Simulation summary

We ran r2SCAN on luzonite Cu3AsS4 and found that its u_rms of Cu along c at 298 K is 0.119 Å, its rms thermal displacement of Cu atoms normal to the c axis at 298 K is 0.120 Å, its u_rms of As along c at 298 K is 0.082 Å, its rms thermal displacement of As atoms normal to the c axis at 298 K is 0.083 Å, its u_rms of S along c at 298 K is 0.095 Å and its rms thermal displacement of S atoms normal to the c axis at 298 K is 0.094 Å.
When LiAg3O2 (space group #72) is calculated with r2SCAN, the rms displacement of O along the a axis at 298 K is 0.120 Å, the u_rms(O) along b at 298 K is 0.109 Å and the u_rms of O along c at 298 K is 0.105 Å.
When CaMgGe (space group #62) is calculated with r2SCAN, the rms displacement of Ge along the a axis at 298 K is 0.090 Å, the u_rms(Ge) along b at 298 K is 0.086 Å and the u_rms of Ge along c at 298 K is 0.092 Å.
When Sr7Sn(BO3)6 (space group #148) is calculated with r2SCAN, the u_rms of O along c at 298 K is 0.095 Å and the rms thermal displacement of O atoms normal to the c axis at 298 K is 0.105 Å.
When Ni3Mo2O8(TeO3) (space group #12) is calculated with r2SCAN+U, the rms displacement of Ni along the a axis at 298 K is 0.072 Å, the u_rms(Ni) along b at 298 K is 0.069 Å, the u_rms of Ni along c at 298 K is 0.075 Å, the rms displacement of Mo along the a axis at 298 K is 0.065 Å, the u_rms(Mo) along b at 298 K is 0.063 Å and the u_rms of Mo along c at 298 K is 0.064 Å.
We ran r2SCAN on Sr3ZnPdO6 (space group #167) and found that its u_rms of Sr along c at 298 K is 0.079 Å, its rms thermal displacement of Sr atoms normal to the c axis at 298 K is 0.075 Å, its u_rms of Zn along c at 298 K is 0.071 Å, its rms thermal displacement of Zn atoms normal to the c axis at 298 K is 0.093 Å, its u_rms of Pd along c at 298 K is 0.054 Å and its rms thermal displacement of Pd atoms normal to the c axis at 298 K is 0.058 Å.
We ran r2SCAN on Ag2SnF7 (space group #15) and found that its rms displacement of Ag along the a axis at 298 K is 0.105 Å, its u_rms(Ag) along b at 298 K is 0.095 Å, its u_rms of Ag along c at 298 K is 0.155 Å, its rms displacement of Sn along the a axis at 298 K is 0.090 Å, its u_rms(Sn) along b at 298 K is 0.091 Å and its u_rms of Sn along c at 298 K is 0.113 Å.
We ran r2SCAN on BeSnAsP (space group I212121) and found that its rms displacement of Be along the a axis at 298 K is 0.095 Å, its u_rms(Be) along b at 298 K is 0.095 Å, its u_rms of Be along c at 298 K is 0.094 Å, its rms displacement of Sn along the a axis at 298 K is 0.083 Å, its u_rms(Sn) along b at 298 K is 0.083 Å and its u_rms of Sn along c at 298 K is 0.085 Å.